With r²SCAN, we obtain for ZnCr₂Te₄ (Fd3̄m) a V/N of 26.5 A^3/atom.
Calculations on Rb3LaCl6 (R-3) with r²SCAN yield a length of lattice vector a of 8.235 Å and a c lattice constant of 19.53 Å.
With r2SCAN+U, we obtain for VOF (Fdd2) a largest local moment of 1.56 μB, a spontaneous magnetization of 0.00 T and an energy change from FM to the most stable non-FM ordering of -10 meV per magnetic atom.
With r2SCAN+rVV10, we obtain for RbSb₄F₁₃ (I4/m) a bandgap pressure coefficient α_P of -51.6 meV/GPa, a calculated change in band gap per unit volumetric strain of 1.20 eV, a calculated direct-gap volume deformation potential a_V of 0.97 eV and an incompressibility K of 23.2 GPa.
With r2SCAN+rVV10, we obtain for NbI₂Br₂ (Immm) an electron effective mass m_e* along the c direction of 1.3 m_0, an electron effective mass along [100] of 2.4 m_0 and a b-axis electron effective mass of 3.1 m_0.
Calculations on interstitial Cd in MgCdTe2 (R3m) with r2SCAN+rVV10 with HSE06 band edges (remark: further charges may be stable) yield an ε(2+/+) − E_v of 1.56 eV, an E_c − ε(2+/+) of 0.66 eV, an ε(+/0) − E_v of 1.73 eV and an E_c − ε(+/0) of 0.49 eV.
With r2SCAN+rVV10, we obtain for CsAgZnCl₄ (P2₁/m) a hole mass along the b-axis of 0.98 m_0.
Calculations on La₃CuGeSe₇ (P6₃) (600 K) with r2SCAN+rVV10 yield an a-axis κ_ph within one 100 nm crystallite of 0.75 W m⁻¹ K⁻¹, a lattice thermal conductivity along the b axis within a single 100 nm grain of 0.75 W m⁻¹ K⁻¹ and a lattice contribution to the thermal conductivity along c within one grain of size 100 nm of 0.88 W m⁻¹ K⁻¹.